First-principles data

We ran r²SCAN+rVV10 on monoclinic LuBr2Cl (C2/m) and found that its energy above hull is 4 meV/atom, its cohesive energy is 4.46 eV/atom and its density is 4.87 g/cm³.

We ran DFT-r2SCAN on NaAgBi2S4 (I-4m2) and found that its energy above hull is 34 meV/atom, its cohesive energy is 3.11 eV/atom, its density is 6.14 g/cm³ and its formation energy with spin-orbit coupling is -0.486 eV/atom.

We ran DFT-HSE06 on monoclinic Rb2RuBr4Cl2 (C2/m) and found that its calculated band gap is 1.7 eV.

When orthorhombic La2HfVN5 (Cmc2_1) is calculated with DFT-r2SCAN, the non-polar reference's energy above the crystal is 245 meV/atom.

We ran HISS on cubic MnRh2Al (Fm-3m) (remark: without LO-TO splitting) and found that its highest zone-center phonon is 291 cm⁻¹.

We ran DFT-r2SCAN on rhombohedral Ge4Te3Se (R3m) and found that its Frohlich binding (hole) is 2 meV and its Frohlich binding (electron) is 5 meV.

We ran r²SCAN+rVV10 on CsCl-type rubidium iodide (Pm-3m) and found that its nearest neighbours (Rb–I) is 3.78 Å.

We ran r²SCAN+U on monoclinic iron orthotitanate (C2/c) (at 300 K) and found that its frequency below which heat is carried in 100 nm grains (50%) is 73 cm-1 and its frequency below which heat is carried in 100 nm grains (90%) is 212 cm-1.

We ran r²SCAN+rVV10 on KSr2LaSe4 (P2/m) and found that its field gradient Vzz (K) is -0.45 ×10²¹ V/m², its field gradient's asymmetry (K) is 0.46, its quadrupole coupling size (K) is 0.653 MHz, its highest NQR line (K) is 0.337 MHz, its field gradient Vzz (La) is -6.57 ×10²¹ V/m² and its field gradient's asymmetry (La) is 0.25.

We ran OFR2 on tetragonal CaCu2Zn2B (P4/mmm) and found that its calculated band gap is 0.0 eV.

When monoclinic Y6GeTe3Se2 (C2/m) is calculated with r²SCAN+rVV10, the bulk modulus is 72 GPa.

When orthorhombic HfTaB2 (Amm2) is calculated with DFT-r2SCAN, the magnetic moment is 0.0 μB per atom.

When monoclinic MgScInS4 (P2/c) is calculated with DFT-HSE06, the calculated band gap is 2.6 eV.

We ran DFT-r2SCAN on rhombohedral La2ZnRhO6 (R-3) and found that its magnetisation is 0.094 T and its spin polarisation at Fermi level is -100 %.

We ran DFT-HSE06 on trigonal AlGeTe3(10-11) (P-31m) (Te termination above Ge, from the bulk band edges) and found that its surface electron affinity is 4.1 eV.

We ran optB86b-vdW on Y3Si2 (P4/mbm) and found that its density is 4.59 g/cm³, its energy above competing phases is 21 meV/atom and its states at Fermi level is 0.92 per eV per atom.

When monoclinic Ca3Ga2P4 (C2/c) is calculated with r²SCAN+SOC, the undoped conductivity over relaxation time (900 K) is 0.0024 ×10¹⁸ per Ω m s.

When cubic CdSe(100)/CuInTe2(001), coincidence cell 2 is calculated with r²SCAN+rVV10, the shortest distance across is 2.43 Å.

We ran r²SCAN+SOC on Pd2Pt3Ag (P-3m1) and found that its orbital moments (spins along c, Ag) is 0.000 μB and its orbital moments (spins along a, Ag) is -0.003 μB.

When BaV6O11 (Cmcm) is calculated with DFT-HSE06, the calculated least direct gap is 1.42 eV.

When orthorhombic La4Ge2SSe (Imma) (Imma order with 46% unlike pairs) is calculated with MACE-MPA-0 (machine-learned potential), the volume is 29 Å³ per atom.

When tetragonal Cs3O(NO2) (I4cm) is calculated with DFT-r2SCAN, the energy above hull is 11 meV/atom, the cohesive energy is 3.23 eV/atom and the density is 4.17 g/cm³.

We ran r²SCAN+rVV10 on rhombohedral BaSrAuAl (R3m) and found that its states at Fermi level with spin-orbit coupling is 0.77 per eV per atom.

We ran r²SCAN+SOC on mobile holes (h⁺) in triclinic PtSi3As2 (P1) (remark: The undoped crystal's own electrons and holes change the coefficient by 10 μV/K or more up to 10¹⁸ per cm³ at 600 K and up to 10¹⁹ at 900 K, and the second set's often at heavier doping and lower temperature too. Those values, of which some even have their sign reversed, hang on the gap, and on giving electrons and holes the same relaxation time. r2SCAN usually makes a gap too narrow. HSE06 gives these bands a gap of 0.76 eV) and found that its Seebeck coefficient at 300 K (doping 1e+18 per cm³) is 490 μV/K, its Seebeck coefficient at 300 K (doping 1e+19 per cm³) is 301 μV/K, its Seebeck coefficient at 300 K (doping 1e+20 per cm³) is 145 μV/K and its Seebeck coefficient at 300 K (doping 1e+21 per cm³) is 44 μV/K.

We ran r²SCAN+SOC on conduction electrons in trigonal BaMg2P2 (P-3m1) and found that its Seebeck coefficient at 900 K (doping 1e+18 per cm³) is -674 μV/K, its Seebeck coefficient at 900 K (doping 1e+19 per cm³) is -476 μV/K, its Seebeck coefficient at 900 K (doping 1e+20 per cm³) is -282 μV/K and its Seebeck coefficient at 900 K (doping 1e+21 per cm³) is -111 μV/K.

We ran DFT-r2SCAN on monoclinic LiHoW2O8 (P2/c) and found that its shear modulus is 37.3 GPa, its Young's modulus is 98.7 GPa, its Poisson ratio is 0.32, its density is 7.68 g/cm³, its hydrostatic bulk modulus is 82.1 GPa and its universal anisotropy index is 3.0.

When MnNi4Si4Ge2 (C2) is calculated with MACE-MPA-0 (machine-learned potential), the formation energy is -0.2 eV per atom.

We ran DFT-HSE06 on the (10-10) surface of MgZn2O3 (P-3m1) (5.2 Å film) and found that its surface electron affinity is 4.5 eV.

When orthorhombic Fr4Br3I (Cmmm) is calculated with LC-ωPBE, the calculated smallest direct gap is 9.465 eV, the shear modulus (Hill average) is 4.58 GPa, the Young's modulus (Hill average) is 11.95 GPa, the Poisson's ratio (Hill average) is 0.304, the longitudinal speed of sound in a polycrystal is 1.842 km/s and the transverse speed of sound in a polycrystal is 0.977 km/s.

We ran DFT-r2SCAN on hexagonal NaBa4Ru3O12 (P6_3mc) (at 600 K) and found that its cubic forces at classical thermal displacements percent of harmonic is 24, its four phonon percent of heat carrying phonons scattering is 16 and its tunnelling percent of conductivity is 37.

When monoclinic InSbSe (Cm) is calculated with r²SCAN+rVV10, the formation energy is -0.4 eV per atom.

When tetragonal Y5CoHg4 (P4/mmm) (at 0.5 GPa) is calculated with DFT-HSE06, the density of states within about 0.2 eV of the Fermi level is 0.509 states/eV per atom, the spin polarisation near the Fermi level is 0.43 % and the largest spin moment on one atom is 1.813 μB.